DFT results

formula & symmetry & functional & remark & result \\
\hline
ordered Sn0.125Si0.375Ge0.5 & No. 115 & DFT (PBE) & - & conventional cell volume 189.9 Å³; number of atoms in the cell 8; volume per atom 23.74 Å³ \\
Er5Pd2In4 & No. 55 & DFT (r2SCAN) & - & cell volume 517.4 Å³; number of atoms in the cell 22 \\
LuOCl & No. 129 & optB86b-vdW & - & unit cell volume (Z = 2) 95.70 Å³; volume per atom 15.95 Å³ \\
Al2SiO5 & Cmcm & SevenNet-l3i5 (machine-learned potential) & - & conventional cell volume (32 atoms) 303.5 Å³; volume per atom 9.483 Å³ \\
CeThN2Te & No. 107 & DFT (r2SCAN) & - & unit cell volume (Z = 2) 213.4 Å³ \\
CaO2 & No. 15 & hybrid DFT (HSE06) & - & volume of the unit cell (12 atoms) 149.6 Å³ \\
MoSSe & P-6m2 & PET-OMat-S+D3(BJ) (machine-learned potential) & - & unit cell volume 111.3 Å³; number of formula units Z 2; volume per atom 18.55 Å³ \\
cubic MoO3 & - & DFT (r2SCAN) & doubtful: two programs disagree under PBEsol & volume of the unit cell (4 atoms) 54.59 Å³; volume per atom 13.65 Å³ \\
IrRu & No. 12 & vdW-DF-C09 & - & volume of the conventional unit cell (Z = 4) 110.1 Å³; volume per atom 13.77 Å³ \\
ZrNi2Si2 & No. 139 & r2SCAN+SOC & - & cell volume 135.7 Å³; number of atoms in the cell 10; volume per atom 13.57 Å³ \\
LiCoF4 & No. 109 & DFT (r2SCAN) & - & volume of the unit cell 251.8 Å³; number of atoms in the cell 24 \\
Cs4Fe3I5O24 & No. 3 & r2SCAN+U & - & cell volume 537.1 Å³; number of formula units Z 1; volume per atom 14.92 Å³ \\
Ti3Ga5 & No. 47 & hybrid DFT (HSE06) & - & volume of the conventional unit cell (8 atoms) 124.0 Å³ \\
LaRh2Ga3 & No. 191 & DFT (PBE) & - & unit cell volume (Z = 1) 109.7 Å³; volume per atom 18.29 Å³ \\
RhPt2Pd & P4/mmm & hybrid DFT (HSE06) & - & unit cell volume 58.58 Å³; number of formula units Z 1 \\
MgCdSe2 & No. 115 & AM05 & - & cell volume 109.9 Å³; number of formula units Z 1; volume per atom 27.47 Å³ \\
rock-salt SrSe & No. 225 & DFT (PBEsol) & - & unit cell volume 237.8 Å³; number of formula units Z 4 \\
PbZnTe2 & No. 160 & PET-OMat-S+D3(BJ) (machine-learned potential) & - & unit-cell volume (hexagonal axes, 12 atoms) 405.3 Å³; volume per atom 33.77 Å³ \\
TaRuCuPt & No. 47 & DFT (PBEsol) & - & volume of the unit cell 56.72 Å³; number of atoms in the cell 4; volume per atom 14.18 Å³ \\
layered perovskite Sr2RuO4 & - & CHGNet 0.3.0 (machine-learned potential) & - & cell volume V 197.0 Å³; number of atoms in the cell 14 \\
GeO2 & No. 194 & SevenNet-l3i5 (machine-learned potential) & - & unit cell volume 255.5 Å³; number of formula units Z 4; volume per atom 21.29 Å³ \\
PdNiCu4 & No. 123 & EAM (force field) & doubtful: it relaxed to a cell whose proportions differ from the given one's by over 8% & unit cell volume (Z = 1) 73.86 Å³; volume per atom 12.31 Å³ \\
FrAu3 & No. 12 & DFT (r2SCAN) & - & volume of the unit cell 255.7 Å³; number of atoms in the cell 8 \\
LaThH4 & I41/amd & DFT (r2SCAN) & - & unit cell volume (Z = 4) 343.7 Å³; volume per atom 14.32 Å³ \\